{"compound": "RaThP2", "space_group": "R-3m, #166", "method": "r2SCAN+rVV10", "electrons per atom (filled shells, Th 6d)": 2.4, "electrons per atom (filled shells, Th 5f)": 0.5, "band centre from the valence band top (filled shells, Th 5f) [eV]": -0.74, "electrons per atom (filled shells, P 3p)": 4.2, "band centre from the valence band top (filled shells, P 3p) [eV]": -1.17}
{"compound": "NbAg3", "space_group": "P4/nmm, #129", "system": "uniaxially strained by -1.5% along [001]", "method": "PET-OMat-S (machine-learned potential)", "volume [Å³/atom]": 17.8}